First-principles data

tetragonal GeLaRh2Sn in P4/nmm; DFT (r2SCAN); unscreened Drude plasma frequency ħω_p: 4.13 eV; lowest bare plasma energy over all polarisations: 3.08 eV; lowest-energy plasmon: 14.35 eV; −Re(ε)/Im(ε) at a wavelength of 633 nm: 0.10; solar absorptance αs (opaque): 44 %; visible light transmittance of a 10 nm film: 33 %